[r2SCAN+rVV10] CaAgP (10-10) [P-62m] deposited on PbSe (100) [Fm-3m]: work per unit area to separate the interface into two free surfaces = 1.05 J/m², shortest interatomic distance across the interface = 2.72 Å